With r2SCAN+rVV10, we obtain for SrMg2Bi2 [P-3m1] a magnetic moment of 0.00 μB per formula unit.
Calculations on TiFe₂Co₅ [I4/mmm, No. 139] with optPBE-vdW (remark: doubtful) yield a total magnetic moment of 11.15 μB/formula unit.
With GAM, we obtain for CuB₂SiO₆ [R3̄, No. 148] (remark: another spin order may be lower) a magnetic moment per formula unit of 1.0 μB.
Calculations on TaFeTe₂ [P3m1, No. 156] with r2SCAN+D3(BJ) (remark: another spin order may be lower) yield a magnetic moment of 0.97 μB per formula unit.
With HSE06+D3, we obtain for Mn3SeS2 [I4/mmm] a net moment per formula unit of 0.00 μB.
Calculations on WReCoB₂ [Imm2, No. 44] with r2SCAN yield a total magnetic moment per formula unit of 0.00 μB.
With r2SCAN+rVV10, we obtain for Eu₂GeO₄ [I4/mmm, No. 139] (remark: the magnetic order is undecided) a magnetic moment of 13.97 μB/formula unit.
With r2SCAN+rVV10, we obtain for FeNi₅ [P4/mmm, No. 123] (remark: another spin order may be lower) a net moment per formula unit of 6.39 μB.
With HSE06, we obtain for ScOI [P6cc, No. 184] a net moment per formula unit of 0.00 μB.
With r2SCAN, we obtain for TiCuH [P4/nmm, No. 129] a net magnetic moment of 0.00 μB/formula unit.
With r2SCAN, we obtain for Ti₂RhSb₃ [P4̄m2, No. 115] a magnetic moment of 0.00 μB/formula unit.
With r2SCAN, we obtain for ScGa2AlO6 [R3] a total magnetic moment per formula unit of 0.00 μ_B.